Simulation summary

compound & symmetry & case & theory & result \\
\hline
K$_2$Pa$_2$NpSe$_6$ (potassium protactinium neptunium selenide) & C2/m, No. 12 & 237Np Mössbauer spectrum & r2SCAN+rVV10 & isomer shift (IS) at the Np site relative to NpAl$_2$ 23 mm/s \\
RbF2 & I4/mmm & - & r2SCAN shifted to the HSE06 gap & calculated absorption onset energy minus bandgap 0.02 eV; energy at which direct absorption first reaches 10 per micrometre 4.88 eV; absorption coefficient at 589 nm from direct transitions 0.00 per μm; maximum theoretical PV efficiency for a 0.5-micrometer-thick absorber (direct absorption only) 0.0 % \\
Ag$_4$CdGe$_2$S$_7$ & Cc, No. 9 & point defect Sn$_{\mathrm{S}}$ (site 7 of 7), 1 of 14 replaced & PET-OMat-S (machine-learned potential) & substitution energy E$_{sub}$ 1.72 eV \\
Sr3Fe2IrO9 & C2/m & - & r2SCAN+U & VB1–VB2 splitting in the spin channel of the VBM 0.00 eV \\